formula  symmetry  theory  result
ThRuSi3  I4mm  r2SCAN  cell volume (Z = 2) 177.0 Å³; volume per atom 17.70 Å³
GaS<sub>2</sub>  #41  r²SCAN+rVV10  cell volume 530.6 Å³; number of atoms in the cell 24; volume per atom 22.11 Å³
NaTl-type CdLi  -  PBE+D3(BJ)  cell volume 285.4 Å³; number of atoms in the cell 16
Al<sub>7</sub>Mo  #10  r2SCAN  cell volume (8 atoms) 124.9 Å³
CdNa<sub>2</sub>SbH  #123  PBEsol  cell volume (Z = 1) 95.99 Å³
θ-CuAl<sub>2</sub>  -  PBEsol  cell volume 173.7 Å³; number of atoms in the cell 12
tetragonal tungsten silicide  #139  PBEsol  cell volume 80.10 Å³; number of formula units Z 2
Ag<sub>3</sub>Zn<sub>4</sub>  #139  HSE06  cell volume 223.9 Å³; number of atoms in the cell 14
wurtzite zinc monoxide  -  PET-MAD-S 1.6+D3(BJ) (machine-learned potential)  cell volume (4 atoms) 46.74 Å³
Ti2RhAl5  Cmmm  rev-vdW-DF2  cell volume (Z = 2) 243.5 Å³; volume per atom 15.22 Å³
Cd<sub>2</sub>LaCa  #225  WC  cell volume 446.2 Å³; number of formula units Z 4
Cu<sub>2</sub>VYTe<sub>4</sub>  #10  optPBE-vdW  cell volume 218.2 Å³; number of formula units Z 1; volume per atom 27.28 Å³
Cs2TiBr4I2  Immm  r2SCAN  cell volume (18 atoms) 689.3 Å³
CaLi<sub>2</sub>Cl<sub>2</sub>Br<sub>2</sub>  #65  HSE06  cell volume 340.8 Å³; number of atoms in the cell 14; volume per atom 24.34 Å³
Ti4W8Au3  I4mm  r2SCAN  cell volume 483.9 Å³; number of atoms in the cell 30; volume per atom 16.13 Å³
jalpaite (CuAg<sub>3</sub>S<sub>2</sub>)  -  rVV10  cell volume 913.0 Å³; number of atoms in the cell 48; volume per atom 19.02 Å³